Computed values

[r²SCAN+rVV10] Pd3S8 (#148), temperature: 800, phases: crystal: V_cryst (AIMD, 800 K) = 18.61 Å³/atom